Crystal & Method & Valence band offset (first layer relative to the second layer) [eV] & Computed Eg(first layer) [eV] & Computed Eg(second layer) [eV] \\
\hline
In0.4375Al0.5Ga0.0625P/gallium arsenide heterostructure, coherently strained to (001)-oriented GaAs & HSE06 + spin-orbit coupling & -0.774 & 2.164 & 1.304 \\
AlGaAs (Al fraction 0.625)/In0.25Al0.75As0.375P0.625 heterostructure, coherently strained to (001)-oriented GaAs & HSE06 + spin-orbit coupling & 0.309 & 1.955 & 1.984 \\